DFT results

formula, space group, functional, remark, result
NiCo, "Pm-3m, No. 221", r2SCAN+SOC, -, net moment 2.56 μB/formula unit
AlMn2La2Na2O10, "I4/mmm, No. 139", r²SCAN, the magnetic order is undecided, total spin moment 6.06 μB/formula unit
YGd3O6, "Ia-3, No. 206", r²SCAN, -, magnetic moment 0.00 μB/formula unit
Mn3CrO8, "C2/m, No. 12", PBE, -, total magnetic moment 1.05 μB per formula unit
Zn7BeFe4P8O32, "P1, No. 1", r2SCAN+U, the magnetic order is undecided, magnetic moment per formula unit 16.00 μB
Mg2Te3O8, "C2/c, No. 15", HSE06, -, total spin moment 0.00 μB/formula unit
CuPtPd2, "P4/nmm, No. 129", r²SCAN, the magnetic order is undecided, net moment per formula unit 0.5 μB
FeBiTe3, "Pm-3m, No. 221", AM05, doubtful; another spin order may be lower, total magnetic moment per formula unit 2.72 μB
SnNiTeO6, "P-31c, No. 163", r2SCAN+U, -, total magnetic moment per formula unit 0.00 μB
ZnCdLi2P2, "R3m, No. 160", r²SCAN, -, net magnetic moment 0.00 μB/formula unit
Al4FeMn3, "P4/mmm, No. 123", r²SCAN, -, magnetic moment per formula unit 0.60 μB
In2CoCuSe5, "P1, No. 1", r2SCAN+rVV10, the magnetic order is undecided, magnetic moment 0.29 μB/formula unit